DFT results

Q: What does DFT (r2SCAN) give for orthorhombic TiW5Ge2 (space group Pmma, no. 51)?
A: The unit-cell volume is 249.6 Å³, the number of formula units Z is 2 and the volume per atom is 15.60 Å³.